DFT results

| Formula | Symmetry | System | Method | Remark | Result |
|---|---|---|---|---|---|
| Lu$_2$ZrO$_5$ | Cmcm | Lu-site Hf (Hf$_\text{Lu}$), in the growth that favours it most | r2SCAN with HSE06 band edges | - | energy of formation for net charge +1 with the electron chemical potential at the VBM -4.48 eV |
| valentinite (Sb$_2$O$_3$) | - | interstitial Li (Li$_\text{i}$), in the growth that favours it most | r2SCAN with HSE06 band edges | further charges may be stable | energy of formation for net charge +1 with the electron chemical potential at the VBM -0.80 eV |
| α-SnS | Pnma | S-site P (P$_\text{S}$), in the growth that favours it most | r2SCAN+rVV10 with HSE06 band edges | - | energy of formation for net charge 0 with the electron chemical potential at the VBM 0.88 eV; energy of formation for net charge -1 with the electron chemical potential at the VBM 0.89 eV |
| ordered CaSe$_{0.2}$S$_{0.8}$ | C2/m | Se-site F (F$_\text{Se}$), in the growth that favours it most | r2SCAN with HSE06 band edges | - | energy of formation for net charge +1 with the electron chemical potential at the VBM -2.00 eV; energy of formation for net charge 0 with the electron chemical potential at the VBM 1.19 eV |
| BaBe$_2$Si$_2$O$_7$ | Pmn2$_1$ | interstitial H (H$_\text{i}$), in the growth that favours it most | r2SCAN with HSE06 band edges | - | energy of formation for net charge +1 with the electron chemical potential at the VBM -2.09 eV; energy of formation for net charge 0 with the electron chemical potential at the VBM 3.64 eV; energy of formation for net charge -1 with the electron chemical potential at the VBM 7.46 eV |
| RbLiHfS$_3$ | Cmcm | S-site N (N$_\text{S}$), site 8f at 0 0.38 0.54, in the growth that favours it most | r2SCAN with HSE06 band edges | - | energy of formation for net charge +2 with the electron chemical potential at the VBM 0.72 eV; energy of formation for net charge +1 with the electron chemical potential at the VBM 1.18 eV; energy of formation for net charge -1 with the electron chemical potential at the VBM 2.78 eV |
| SrGa2Si2O8 | C2/c | Al on Si's site, site 8f at 0.14 0.42 0.9, in the growth that favours it most | r2SCAN with HSE06 band edges | - | energy of formation for net charge +1 with the electron chemical potential at the VBM 2.50 eV; energy of formation for net charge 0 with the electron chemical potential at the VBM 2.78 eV; energy of formation for net charge -1 with the electron chemical potential at the VBM 4.02 eV |
| Pb$_2$(BO$_3$)Br | P321 | antisite O on the Br sublattice (O$_\text{Br}$), in the growth that favours it most | r2SCAN with HSE06 band edges | - | energy of formation for net charge +1 with the electron chemical potential at the VBM 1.27 eV; energy of formation for net charge 0 with the electron chemical potential at the VBM 2.21 eV; energy of formation for net charge -1 with the electron chemical potential at the VBM 3.52 eV |
| Be$_2$SnGeP$_4$ | I-4 | vacancy on the Be sublattice (V$_\text{Be}$), site 2c at 0 0.5 0.25, in the growth that favours it most | r2SCAN with HSE06 band edges | further charges may be stable | energy of formation for net charge +2 with the electron chemical potential at the VBM 1.40 eV; energy of formation for net charge +1 with the electron chemical potential at the VBM 1.74 eV; energy of formation for net charge 0 with the electron chemical potential at the VBM 2.47 eV; energy of formation for net charge -1 with the electron chemical potential at the VBM 3.16 eV; energy of formation for net charge -2 with the electron chemical potential at the VBM 3.93 eV |
| Sr3Ta6Si4O26 | P-62m | Ta vacancy, in the growth that favours it most | r2SCAN with HSE06 band edges | further charges may be stable | energy of formation for net charge +3 with the electron chemical potential at the VBM 3.13 eV; energy of formation for net charge +2 with the electron chemical potential at the VBM 4.18 eV; energy of formation for net charge +1 with the electron chemical potential at the VBM 6.53 eV; energy of formation for net charge 0 with the electron chemical potential at the VBM 7.53 eV; energy of formation for net charge -1 with the electron chemical potential at the VBM 9.80 eV; energy of formation for net charge -2 with the electron chemical potential at the VBM 12.09 eV |
| Ga3AlO6 | R-3 | interstitial H, in the growth that favours it most | r2SCAN with HSE06 band edges | - | energy of formation for net charge +1 with the electron chemical potential at the VBM -1.92 eV; energy of formation for net charge -1 with the electron chemical potential at the VBM 7.86 eV |
| YCuTeS | P2$_1$/c | Y-site Tb (Tb$_\text{Y}$), in the growth that favours it most | r2SCAN with HSE06 band edges | - | energy of formation for net charge 0 with the electron chemical potential at the VBM -0.02 eV |